Calculated properties

AM05 predicts that SrCdOTe (#186) (remark: doubtful) has a mean electronic dielectric constant ε∞ of 6.275 and a direction-averaged n(0) of 2.505.

PBEsol+D3(BJ)-ATM predicts that vacancy-ordered double perovskite cesium hexabromostannate (remark: doubtful) has a mean electronic dielectric constant ε∞ of 4.014 and a direction-averaged n(0) of 2.003.